Calculated properties

TiSn$_2$O$_4$ (P4$_2$/mbc, No. 135), O(1s) photoemission peak, reference: IrO2, in space group 136
functional: r²SCAN
core-electron binding energy (CEBE) measured from the VB top: 529.38 eV
core-electron binding energy shift (ΔCEBE): -0.62 eV
initial-state core-level shift: -1.56 eV
final-state relaxation component of ΔBE: 0.94 eV

Zn$_5$CdS$_4$Te$_2$ (Cm, No. 8)
functional: r²SCAN
mixing energy relative to Zn$_3$S$_2$Te and Cd$_3$S$_2$Te in the Imm2 structure: 14.48 meV atom⁻¹